Calculations on a random alloy of (GaxAl1−x)2Se3 (x = 0.95) (Cc) with HSE06 hybrid DFT yield a computed band gap in the presence of spin-orbit coupling of 2.10 eV and a computed E_g bowing factor of 0.35 eV.
With r2SCAN+rVV10, we obtain for orthorhombic Ba2AsS3Cl (Pnma) a S 3p-band center vs. VBM (occupied states) of -1.82 eV, a per-atom electron population of the occupied Cl(3p) states of 5.8 and a Cl 3p-band center vs. VBM (occupied states) of -2.89 eV.